O3-RhNaO2 in R-3m, under biaxial strain of +1% in the (0001) plane by DFT-PBEsol → arithmetic mean of the Voigt and Reuss shear moduli 70.48 GPa, Young's modulus (Voigt–Reuss–Hill average) 177.4 GPa, single-crystal elastic constant C11 277.8 GPa, single-crystal elastic constant C12 82.90 GPa, single-crystal elastic constant C13 68.24 GPa
Sn2Mg2Li in I4/mmm by DFT-PBE → ΔHf -0.17 eV per atom
ScInN2 in R3m by DFT-r2SCAN → hole effective mass (harmonic mean over directions) 0.935 m₀
Pt2KB2 in Fddd by DFT-PBE → theoretical density 9.24 g/cm3, signed distance to the hull of all other phases (positive above) 6 meV atom⁻¹, cohesive energy 5.09 eV per atom, electronic DOS g(EF) 0.22 per eV per atom
Ge(110) covered with 3 atomic planes of ZnS and topped with Pt by DFT-PBEsol → log10 DOS at mid-gap 13.18 per eV and cm², work of separation per unit area 1.23 J m-2
VMnBiO5 in P-1 by r²SCAN+U → theoretical density 5.80 g/cm3, signed distance to the hull of all other phases (positive above) -26 meV atom⁻¹
Al2NP in R-3m by DFT-PBEsol → incompressibility 151 GPa
wurtzite ZnS by PBEsol on HSE06 bands + SOC → directionally averaged electron mobility at 300 K 460.2 cm² V⁻¹ s⁻¹, μe,ab (300 K) 453.3 cm² V⁻¹ s⁻¹, electron mobility along the c axis at 300 K 473.9 cm² V⁻¹ s⁻¹, one-third of the trace of the hole mobility tensor at 300 K 41.01 cm² V⁻¹ s⁻¹, in-plane (ab) hole mobility at 300 K 46.14 cm² V⁻¹ s⁻¹, μh along c at 300 K 30.74 cm² V⁻¹ s⁻¹; vs experiment: ZnS (cubic, -43m, F-43m): electron mobility = 165 cm²/(V s) (300 K, undoped); ZnS (cubic, F-43m): hole mobility = 0.001 m²/(V s) (298 K); ZnS (phase not stated): hole mobility = 10 cm²/(V s) (300 K, high-purity), hole mobility = 10 cm²/(V s) (single crystal, 300 K); ZnS (wurtzite, P63mc): electron mobility = 165 cm²/(V s) (along c, drift mobility); ZnS (α, wurtzite, P63mc): electron mobility = 165 cm²/(V s) (in the basal plane)